DFT results

r2SCAN+rVV10 predicts that CrS6F2 (space group C2/m, #12) has a ΔE_hull of 314 meV atom⁻¹, an atomization energy per atom of 3.38 eV/atom and a density ρ of 2.81 g/cm³.
r2SCAN gives La4N2S3 (space group C2/c, #15) a ΔE_hull of 0.0 meV atom⁻¹, an atomization energy per atom of 6.01 eV/atom and a density ρ of 5.28 g/cm³.
r2SCAN+rVV10 predicts that RbPaOCl4 (space group C2/m, #12) has a ΔE_hull of 0.0 meV atom⁻¹, an atomization energy per atom of 4.88 eV/atom, a density ρ of 4.19 g/cm³ and a formation energy per atom including spin-orbit coupling of -2.637 eV/atom.
r2SCAN+rVV10 predicts that Cs2GeSe4 (space group C2/m, #12) has a ΔE_hull of 0.0 meV atom⁻¹, an atomization energy per atom of 3.29 eV/atom and a density ρ of 4.36 g/cm³. As measured, Cs2GeSe4 (monoclinic) has a density of 4.34 g/cm³ (single crystal, calculated from X-ray cell).
r2SCAN gives CsRbCdH4 (space group Cmcm) a ΔE_hull of 41 meV atom⁻¹, an atomization energy per atom of 1.90 eV/atom and a density ρ of 3.35 g/cm³.
r2SCAN gives NpTaO6 (space group C2/m, #12) a ΔE_hull of 128 meV atom⁻¹, an atomization energy per atom of 6.39 eV/atom, a density ρ of 7.12 g/cm³ and a formation energy per atom including spin-orbit coupling of -2.772 eV/atom.
r2SCAN+rVV10 gives samarium oxybromide (SmOBr) (space group P4/nmm, #129) (remark: 4f levels left out) a ΔE_hull of 0.0 meV atom⁻¹ and a density ρ of 6.66 g/cm³. In experiments on it, the density is 6.616 g/cm³.
r2SCAN+U gives MnTaO3F (space group P-1) a ΔE_hull of 44 meV atom⁻¹, a density ρ of 6.48 g/cm³ and a formation energy per atom including spin-orbit coupling of -2.943 eV/atom.
r2SCAN gives Ag6ClF5 (space group C2/m, #12) a ΔE_hull of 6 meV atom⁻¹, an atomization energy per atom of 2.98 eV/atom and a density ρ of 6.98 g/cm³.
r2SCAN gives BaCe(AsO4)2 (space group P-3, #147) a ΔE_hull of 35 meV atom⁻¹, an atomization energy per atom of 5.20 eV/atom and a density ρ of 4.55 g/cm³.
r2SCAN gives SmGdV2O8 (space group I-4m2, #119) (remark: 4f levels left out) a ΔE_hull of 0.0 meV atom⁻¹, a density ρ of 5.36 g/cm³ and a net magnetic moment excluding Sm 4f moments of 7 μB per formula unit.
r2SCAN+U predicts that Ca3FeAlZr2SiO12 (space group I-42d, #122) has a ΔE_hull of 0.0 meV atom⁻¹ and a density ρ of 4.08 g/cm³.
r2SCAN gives KAc2AlO5 (space group I4/mcm, #140) a ΔE_hull of 43 meV atom⁻¹, an atomization energy per atom of 6.06 eV/atom, a density ρ of 6.92 g/cm³ and a formation energy per atom including spin-orbit coupling of -3.203 eV/atom.
r2SCAN+rVV10 predicts that K2Pa2Te5 (space group Cmce, #64) has a ΔE_hull of 2 meV atom⁻¹, an atomization energy per atom of 4.32 eV/atom, a density ρ of 6.41 g/cm³ and a formation energy per atom including spin-orbit coupling of -1.195 eV/atom.
r2SCAN gives Ba6Bi2Te3O18 (space group Immm, #71) a ΔE_hull of 0.0 meV atom⁻¹, an atomization energy per atom of 4.72 eV/atom, a density ρ of 6.88 g/cm³ and a formation energy per atom including spin-orbit coupling of -2.103 eV/atom.
r2SCAN gives CdPuO4 (space group Cmmm, #65) a ΔE_hull of 0.0 meV atom⁻¹, an atomization energy per atom of 4.83 eV/atom, a density ρ of 8.34 g/cm³ and a formation energy per atom including spin-orbit coupling of -2.292 eV/atom.
r2SCAN+rVV10 gives RbPCl6 (space group C2/c, #15) a ΔE_hull of 0.0 meV atom⁻¹, an atomization energy per atom of 2.73 eV/atom and a density ρ of 2.77 g/cm³.
r2SCAN predicts that CuNbO3 (space group Pnma, #62) has a ΔE_hull of 97 meV atom⁻¹, an atomization energy per atom of 5.85 eV/atom and a density ρ of 6.04 g/cm³.
r2SCAN predicts that Tl2Ca2O5 (space group Cmc21) has a ΔE_hull of 0.0 meV atom⁻¹, an atomization energy per atom of 4.39 eV/atom, a density ρ of 7.43 g/cm³ and a formation energy per atom including spin-orbit coupling of -1.867 eV/atom.
r2SCAN+U gives CaCuP2O7 (space group P-1, #2) a ΔE_hull of 24 meV atom⁻¹ and a density ρ of 3.59 g/cm³.
r2SCAN+U predicts that orthorhombic samarium manganite (remark: 4f levels left out) has a ΔE_hull of 0.0 meV atom⁻¹, a density ρ of 7.12 g/cm³ and a total moment (4f moments not included) of 4 μB per formula unit.
r2SCAN+U gives Ba2VOF6 (space group Cc, #9) a ΔE_hull of 0.0 meV atom⁻¹ and a density ρ of 4.96 g/cm³.
r2SCAN+rVV10 predicts that Ba4Se3S (space group Cmmm) has a ΔE_hull of 5 meV atom⁻¹, an atomization energy per atom of 4.91 eV/atom and a density ρ of 4.82 g/cm³.
r2SCAN+rVV10 predicts that KSr2AcTe4 (space group P2/m, #10) has a ΔE_hull of 34 meV atom⁻¹, an atomization energy per atom of 4.20 eV/atom, a density ρ of 5.16 g/cm³ and a formation energy per atom including spin-orbit coupling of -1.859 eV/atom.